First-principles data

At the HSE03 level, HfAu4Zn [P-1] shows a cell volume (Z = 1) of 105.6 Å³.
According to DFT-PBEsol, Pd3Au2CuSn2 intermetallic [Pmm2, No. 25] has a unit cell volume of 130.0 Å³, a number of formula units Z of 1 and a volume per atom of 16.25 Å³.
At the DFT-PBEsol level, the cobalt scandium oxide CoSc2O [R-3m, No. 166] shows a unit cell volume (hexagonal axes) of 158.7 Å³ and a number of atoms in the cell of 12.
At the DFT-PBEsol level, the thallium gallium aluminum antimonide TlGa3AlSb5 [R3m, No. 160] shows a volume of the unit cell (hexagonal axes) of 908.4 Å³ and a number of atoms in the cell of 30.
According to DFT-r2SCAN, ZnRh2Se4 [Fd-3m] has a cell volume V (56 atoms) of 1142 Å³ and a volume per atom of 20.40 Å³.
According to r2SCAN+rVV10, Cs4HgP2 [R-3m] has a cell volume (hexagonal axes) of 917.9 Å³ and a number of atoms in the cell of 21.
According to DFT (LDA), Mo2ReS3Se2Te [Cm, No. 8] has a conventional cell volume (18 atoms) of 340.0 Å³ and a volume per atom of 18.89 Å³.
At the MACE-MPA-0 (machine-learned potential) level, the cobalt nickel boride CoNiB2 [P4/mmm, No. 123] shows a unit cell volume (Z = 1) of 30.67 Å³.
According to DFT-r2SCAN, Cu2GaBSe4 [I-4] has a cell volume (16 atoms) of 308.3 Å³.
According to PET-OMAD-S+D3(BJ) (machine-learned potential), brookite TiO2 [Pbca, No. 61] has a unit cell volume (Z = 8) of 251.1 Å³ and a volume per atom of 10.46 Å³.
At the DFT-PBEsol level, TiGeO4 [Cmmm, No. 65] shows a unit cell volume of 119.7 Å³ and a number of atoms in the cell of 12.
According to DFT (LDA), the tantalum vanadium tin sulfide TaV2SnS8 [P2/m, No. 10] (remark: doubtful) has a unit cell volume of 216.0 Å³ and a number of atoms in the cell of 12.